Calculated properties

formula & space group & method & remark & magnetic moment per formula unit [μB] \\
\hline
Nb2V2O7F5 & No. 8 & r2SCAN+rVV10 & the magnetic order is undecided & 1.00 \\
MnNbP2 & No. 164 & PBEsol & another spin order may be lower & 1.72 \\
ScPtGa4 & No. 63 & r2SCAN & - & 0.00 \\
NaCdSb & Pnma & HSE06+D3 & - & 0.00 \\
HfMo3S5Te3 & No. 156 & r2SCAN+D3(BJ) & another spin order may be lower & 0.67 \\
Mg14NbCu & P-6m2 & r2SCAN & - & 0.00 \\
K2Mg3SiP4 & No. 21 & HSE06 & - & 0.00 \\
Ti3Cr5 & No. 229 & optB88-vdW & doubtful; another spin order may be lower & 2.26 \\